Calculated properties

## BeCdZnSe3 (space group Imm2)
DFT-PBEsol results
formation energy: -0.63 eV per atom

## orthorhombic RbKAgP (space group Ama2, No. 40)
DFT-HSE06 results
formation energy: -0.35 eV per atom

## tetragonal ditungsten nitride (W<sub>2</sub>N) (space group P4<sub>2</sub>/mnm, No. 136)
DFT-r2SCAN results
formation energy: 0.02 eV per atom
experiment: W2N (Fm-3m): formation enthalpy = -71.13 kJ/mol (298 K)

## orthorhombic Ta<sub>3</sub>Nb<sub>4</sub>Au (space group Pmmm, No. 47)
DFT-r2SCAN results
formation energy: -0.03 eV per atom

## Cu2MgSbS4 (space group I-42m)
DFT-r2SCAN results
formation energy: -0.55 eV per atom

## AlGeTe3 (space group Cmc21)
r²SCAN+rVV10 results
formation energy: -0.22 eV per atom

## trigonal In<sub>5</sub>AlAs<sub>6</sub> (space group P3m1, No. 156)
DFT (LDA) results
formation energy: -0.23 eV per atom

## Hf(S<sub>1−x</sub>Se<sub>x</sub>)<sub>2</sub> (x = 0.2595) (space group P-3m1, No. 164), random mixed crystal
r²SCAN+rVV10 results
formation energy: -1.74 eV per atom

## MgZrIrNi (space group F-43m)
DFT (LDA) results
formation energy: -0.57 eV per atom

## tetragonal FeMoCoPt (space group P4/nmm, No. 129), 1 + 1 superlattice
WC results
remark: doubtful: it includes the strain energy of another functional's geometry
formation energy: -0.11 eV per atom

## monoclinic YBiHfO<sub>5</sub> (space group P2<sub>1</sub>/c, No. 14), no spin
r²SCAN+rVV10 results
formation energy: -3.11 eV per atom

## C6H6Br2As2O (space group P-1)
HSE06+D3(BJ) results
formation energy: 0.03 eV per atom

## cubic V<sub>3</sub>Zn<sub>3</sub>N (space group Fd-3m, No. 227)
DFT-r2SCAN results
formation energy: -0.51 eV per atom

## triclinic yttrium(III) telluride (Y<sub>2</sub>Te<sub>3</sub>) (space group P-1, No. 2)
r²SCAN+rVV10 results
formation energy: -1.67 eV per atom

## triclinic Hf<sub>3</sub>TiRh<sub>4</sub>Si<sub>4</sub> (space group P-1, No. 2)
DFT-HSE06 results
remark: doubtful: it includes the strain energy of another functional's geometry
formation energy: -1.21 eV per atom

## tetragonal Ba<sub>2</sub>AuZn<sub>4</sub>Al<sub>3</sub> (space group P-4m2, No. 115)
DFT-r2SCAN results
formation energy: -0.30 eV per atom

## Li2CaTa2O7 (space group Pnma)
DFT-r2SCAN results
formation energy: -3.05 eV per atom

## orthorhombic LaNi<sub>2</sub>Zn<sub>5</sub> (space group Immm, No. 71)
DFT-r2SCAN results
formation energy: -0.29 eV per atom

## tetragonal TlSn<sub>2</sub>Br<sub>5</sub> (space group I4/mcm, No. 140)
r²SCAN+rVV10 results
formation energy: -0.88 eV per atom

## orthorhombic platinum diselenide (PtSe<sub>2</sub>) (space group Pbcn, No. 60), no spin
r²SCAN+rVV10 results
formation energy: -0.22 eV per atom

## trigonal In<sub>6</sub>P<sub>3</sub>AsSb<sub>2</sub> (space group P3m1, No. 156)
DFT-r2SCAN results
formation energy: -0.28 eV per atom

## Sb3S4Cl (space group C2/m)
DFT-HSE06 results
formation energy: -0.34 eV per atom

## monoclinic K<sub>2</sub>Li<sub>3</sub>IrO<sub>6</sub> (space group C2/m, No. 12)
DFT-r2SCAN results
formation energy: -1.47 eV per atom

## tetragonal Mg<sub>5</sub>Pd<sub>4</sub>Ni (space group P4/mmm, No. 123)
DFT-HSE06 results
remark: doubtful: it includes the strain energy of another functional's geometry
formation energy: -0.72 eV per atom

## triclinic C<sub>13</sub>H<sub>9</sub>Cl<sub>2</sub>N<sub>5</sub>OS<sub>2</sub> (space group P-1, No. 2)
r²SCAN+rVV10 results
formation energy: 0.00 eV per atom

## Sr8Ga2Sn (space group C2/m)
DFT-r2SCAN results
formation energy: -0.35 eV per atom

## tetragonal Zr<sub>2</sub>NiZn (space group P4/mmm, No. 123)
mBEEF results
formation energy: -0.32 eV per atom

## orthorhombic KAg<sub>11</sub>V<sub>4</sub>O<sub>16</sub> (space group Pbca, No. 61)
DFT-r2SCAN results
formation energy: -1.36 eV per atom

## rhombohedral Sr<sub>7</sub>Al<sub>10</sub> (space group R-3m, No. 166)
DFT-r2SCAN results
formation energy: -0.29 eV per atom

## cubic LaIn<sub>3</sub> (space group Pm-3m, No. 221)
MS2 results
formation energy: -0.54 eV per atom
experiment: formation enthalpy = -209 kJ/mol (AuCu3 type, 298 K, calorimetry)

## Pt8Sn (space group I4/mmm)
optPBE-vdW results
formation energy: -0.14 eV per atom

## tetragonal La<sub>2</sub>CoIn<sub>8</sub> (space group P4/mmm, No. 123)
DFT-PBEsol results
formation energy: -0.39 eV per atom